Simulation summary

* rhombohedral Rh3AgIn4 (space group R-3m): r²SCAN imaginary part of the dielectric constant due to interband transitions at 0.5 eV 90, imaginary part of the dielectric constant due to interband transitions at 0.75 eV 77, imaginary part of the dielectric constant due to interband transitions at 1 eV 33, imaginary part of the dielectric constant due to interband transitions at 1.25 eV 17, imaginary part of the dielectric constant due to interband transitions at 1.5 eV 12, imaginary part of the dielectric constant due to interband transitions at 2 eV 9.9
* orthorhombic Rh3BiTe (space group Pmc21): r²SCAN imaginary part of the dielectric constant due to interband transitions at 0.5 eV 36, imaginary part of the dielectric constant due to interband transitions at 0.75 eV 32, imaginary part of the dielectric constant due to interband transitions at 1 eV 38, imaginary part of the dielectric constant due to interband transitions at 1.25 eV 35, imaginary part of the dielectric constant due to interband transitions at 1.5 eV 28, imaginary part of the dielectric constant due to interband transitions at 2 eV 25
* ZrNiAl-type GdPdAl: r²SCAN imaginary part of the dielectric constant due to interband transitions at 3 eV 10, imaginary part of the dielectric constant due to interband transitions at 5 eV 7.8
* orthorhombic La2Pd5Pt (space group Pbam): r²SCAN imaginary part of the dielectric constant due to interband transitions at 3 eV 18, imaginary part of the dielectric constant due to interband transitions at 5 eV 13